compound; space group; system; method; remark; result; measured
SnAg₂Sb; C2/m, no. 12; -; r²SCAN; -; "width of hyperbolic range 0.00 eV; mean interband ε2 from 800 to 2500 nm 48"; -
Zr5Ga; Cmmm; -; r²SCAN; -; "mean Bader charge (Zr) 0.31 e; mean Bader charge (Ga) -1.54 e"; -
VMg₂N₃; Cmc2₁, no. 36; -; r²SCAN; signs depend on the cell's orientation; "second-harmonic coefficient (d33) -25.4 pm/V; second-harmonic coefficient (d32) 10.9 pm/V; second-harmonic coefficient (d31) 7.77 pm/V"; -
NpMnLiO₆; P4₂nm, no. 102; -; r²SCAN; -; "calculated least direct gap 1.11 eV; calculated band gap with spin-orbit coupling 0.86 eV"; -
CuSrP₂O₇; P2₁/c, no. 14; 300 K; r²SCAN; -; "lattice thermal conductivity (a) 2.0 W/(m K); lattice thermal conductivity (b) 2.6 W/(m K); lattice thermal conductivity (c) 2.6 W/(m K)"; -
Mn₂SiO₄; Pnma, no. 62; -; r²SCAN; -; "shear modulus 51 GPa; Young's modulus 135 GPa"; shear modulus = 54.5 GPa (300 K, isotropic average)
CsVS₂O₈; P-3, no. 147; -; r²SCAN+U; -; "rms displacement along one axis at 298 K (Cs) 0.150 Å; rms displacement along one axis at 298 K (V) 0.093 Å; rms displacement along one axis at 298 K (S) 0.095 Å; rms displacement along one axis at 298 K (O) 0.122 Å"; -
SnYBa₂O₆; Fm-3m, no. 225; -; r²SCAN; -; "reflectance (450 nm) 9 %; reflectance (550 nm) 7 %; reflectance (633 nm) 5 %; reflectance (650 nm) 4 %"; -
Sn₂Ba₆NS; Fm-3m, no. 225; -; r²SCAN+rVV10; -; states at Fermi level with spin-orbit coupling 0.74 per eV per atom; -
Mg₈B₅N₁₀I; Imma, no. 74; C_N center, Wyckoff site 16j, x = 0.14, y = 0.12, z = 0.1, optimal growth conditions for forming the defect; r²SCAN with HSE06 band edges; -; formation energy with Fermi level in mid gap 2.08 eV; -
CuGa2; Fm-3m; -; r²SCAN; -; "absorption of a small sphere in water (400 to 700 nm) 8.1 μm²/μm³; absorption of a small sphere in water (700 to 1350 nm) 3.0 μm²/μm³"; -
Cu2MgSnTe4; I-4; -; r²SCAN with spin–orbit coupling; The undoped crystal's own electrons and holes change the coefficient by 10 μV/K or more up to 10¹⁹ per cm³ at 300 K, up to 10²⁰ at 600 K and up to 10²⁰ at 900 K, and the second set's often at heavier doping and lower temperature too. Those values, of which some even have their sign reversed, hang on the gap, and on giving electrons and holes the same relaxation time. r2SCAN usually makes a gap too narrow. HSE06 gives these bands a gap of 0.54 eV; "undoped Seebeck coefficient with scattering by density of states (300 K) -149 μV/K; undoped Seebeck coefficient with scattering by density of states (600 K) -105 μV/K; undoped Seebeck coefficient with scattering by density of states (900 K) -76 μV/K"; -
Cu₂AsO₄; I4₁/amd, no. 141; Si_As center, substituted fraction x = 1/4; PET-OMat-S (machine-learned potential); doubtful: it relaxed to a cell whose proportions differ from the given one's by over 8%; substitution energy -4.2 eV; -
Sr₂Sb₂O₂Se₃; C2/m, no. 12; -; r²SCAN; -; "mean Bader basin volume (Sr) 18.4 Å³; mean Bader basin volume (Sb) 22.9 Å³; mean Bader basin volume (O) 15.3 Å³; mean Bader basin volume (Se) 34.1 Å³"; -
2H-CoAgO₂; -; -; r²SCAN+U; -; "highest mode slope 4.7 cm-1/GPa; highest mode Gruneisen parameter 1.27; least Gruneisen parameter of modes from 50 cm-1 -0.8; bulk modulus 185 GPa"; -
C40 TaSi₂; -; 600 K; r²SCAN; -; "cubic forces at classical thermal displacements percent of harmonic 18; four phonon percent of heat carrying phonons scattering 4; tunnelling percent of conductivity 2"; -
Ru₂MoV₃; Cmmm, no. 65; -; r²SCAN; metallic, and in good metals electrons carry most of the heat; "bulk over shear modulus 2.21; longitudinal sound speed 6.77 km/s; transverse sound speed 3.60 km/s; mean sound speed 4.02 km/s; Debye temperature 501 K; minimum lattice thermal conductivity 1.4 W/(m K)"; -
Mn₃ScB₂; P6/mmm, no. 191; -; r²SCAN; -; "nearest neighbours (Mn–B) 2.11 Å; nearest neighbours (Sc–B) 2.96 Å"; -
Al₂AuY₂; C2/m, no. 12; -; r²SCAN; -; "interband ε2 (0.5 eV) 64; interband ε2 (0.75 eV) 47; interband ε2 (1 eV) 37; interband ε2 (1.25 eV) 26; interband ε2 (1.5 eV) 21; interband ε2 (2 eV) 13"; -
Pd12AgBi3; P4/mmm; -; r²SCAN; -; "electrons per atom (filled shells, Bi 6p) 2.9; band centre from the Fermi level (filled shells, Bi 6p) -4.62 eV"; -
V₃LaO₉; P2₁/m, no. 11; 1s core orbital of oxygen; HSE; -; binding energy from the valence band top 526.61 eV; -
SrPbF6; R-3; +2.25% shear strain between [1-100] and [11-20]; HSE06+BSE; -; "binding energy of the lowest direct exciton 3.323 eV; energy of the lowest bright exciton 3.413 eV; refractive index at 589 nm with excitons 1.529"; -
TaCrSi; Pnma; -; r²SCAN; -; "electrons per atom (filled shells, Ta 5d) 4.1; band centre from the Fermi level (filled shells, Ta 5d) -2.83 eV; electrons per atom (filled shells, Cr 3d) 5.1; band centre from the Fermi level (filled shells, Cr 3d) -2.36 eV; electrons per atom (filled shells, Si 3p) 3.0; band centre from the Fermi level (filled shells, Si 3p) -4.04 eV"; -
ZrLi₆KO₆; R-3m, no. 166; -; r²SCAN; -; "mean Bader basin volume (K) 18.0 Å³; mean Bader basin volume (Li) 2.9 Å³; mean Bader basin volume (Zr) 10.2 Å³; mean Bader basin volume (O) 16.8 Å³"; -